Calculated properties

* rhombohedral InSe, holes: r²SCAN + spin-orbit coupling (remark: The undoped crystal's own electrons and holes change the coefficient by 10 μV/K or more up to 10¹⁸ per cm³ at 900 K, and the second set's often at heavier doping and lower temperature too. Those values hang on the gap, and on giving electrons and holes the same relaxation time. r2SCAN usually makes a gap too narrow. HSE06 gives these bands a gap of 1.13 eV) 600 K Seebeck coefficient when doped to 1e+18 carriers per cubic centimeter 513 μV K⁻¹, 600 K Seebeck coefficient when doped to 1e+19 carriers per cubic centimeter 317 μV K⁻¹, 600 K Seebeck coefficient when doped to 1e+20 carriers per cubic centimeter 141 μV K⁻¹, 600 K Seebeck coefficient when doped to 1e+21 carriers per cubic centimeter 40 μV K⁻¹
* Lu3ScN2O3 (space group Cm): PBEsol hole effective mass (harmonic mean over directions) 2.490 m₀, polycrystalline shear modulus in the Voigt-Reuss-Hill approximation 64.07 GPa, Young's modulus E in the Hill approximation 165.9 GPa, ω_max(Γ) of the simulation cell 715.2 1/cm, E_mix (ref. Lu4N2O3 and Sc4N2O3, both C2/m) 4.184 meV per atom, Poisson's ratio (Hill) 0.294
* Co2Pt (space group Immm, no. 71): r2SCAN density 13.84 g cm⁻³, energy above the convex hull of competing phases 72 meV per atom, cohesive energy (E_coh) 5.10 eV per atom, electronic DOS g(EF) 0.98 per eV per atom
* CaNi8In3 (space group R3m): r2SCAN calculated bandgap 0.0 eV
* (011) WMoFeB2 surface (space group Imm2, no. 44), top layer half a layer of Fe, then WB: r2SCAN WF 4.2 eV
* TeS2O8 (space group C2/m, no. 12), holes: HSE06 + spin-orbit coupling 600 K Seebeck coefficient when doped to 1e+18 carriers per cubic centimeter 800 μV K⁻¹, 600 K Seebeck coefficient when doped to 1e+19 carriers per cubic centimeter 601 μV K⁻¹, 600 K Seebeck coefficient when doped to 1e+20 carriers per cubic centimeter 403 μV K⁻¹, 600 K Seebeck coefficient when doped to 1e+21 carriers per cubic centimeter 201 μV K⁻¹
* Mn2VO4(OH) (space group Pnma, no. 62): r²SCAN+U density of states effective mass for electrons 8.1 m₀, conduction band effective density of states Nc at 300 K 5.8e+20 per cm³, CB1–CB2 separation within the CBM spin channel 0.00 eV, energy separation to the opposite-spin conduction band minimum 0.03 eV, mh* 11 m₀, DOS effective mass m*_DOS (holes) 8.0 m₀
* HfSn3S3Se5 (space group P3m1, no. 156): HSE06+D3(BJ) calculated minimum direct band gap 1.524 eV
* Fm-3m Al(111)/I4_122 CdAs2(110): r²SCAN+rVV10 with HSE06 band edges (remark: this method failed a lab check: a barrier's change between two metals on one substrate) n-type Schottky barrier 0.165 eV, p-type Schottky barrier 0.745 eV
* rock-salt MgS (space group Fm-3m), S migration by the interstitial mechanism, path: the easiest: HSE06 on a learned potential's paths activation barrier for hopping 0.32 eV
* SrCuSeF (space group P4/nmm, no. 129), Br-for-Se substitution (BrSe), at the allowed chemical potentials that minimize its formation energy: r²SCAN with HSE06 band edges E_form at the VBM (q = +1) 0.46 eV, E_form at the VBM (q = 0) 2.85 eV, E_form at the VBM (q = -1) 4.53 eV
* CaRhIrAl2 (space group P4/nmm): r2SCAN R(450 nm) 56 %, R(550 nm) 59 %, R(633 nm) 59 %, R(650 nm) 60 %
* CsCaAs (space group P4/nmm, no. 129): r2SCAN effective mass of electrons 0.34 m₀
* Na2Ca3HfO6 (space group C2/m, no. 12): r²SCAN + spin-orbit coupling spin-orbit splitting energy Δ0 of the valence band 0.061 eV, VB spin splitting 0.00 meV, valence-band spin-splitting coefficient α 0.00 eV Å, CB spin splitting 0.00 meV, conduction band spin splitting parameter αc 0.00 eV Å
* Pd3(AsO4)2 (space group P-1, no. 2): r2SCAN rms vibrational amplitude of O in the a direction at 298 K 0.114 Å, √⟨u_b²⟩ of O at 298 K 0.124 Å, root mean square atomic displacement (O, ∥ c, 298 K) 0.117 Å
* Y2ScNi9 (space group R-3m, no. 166), at p = 1.5 GPa: PBEsol+DMFT largest persistent d-electron local moment in the paramagnet 0.124 Bohr magnetons, maximum short-time (τ = 0) d-shell moment 1.016 Bohr magnetons, ratio of the quasiparticle effective mass to the band mass 1.528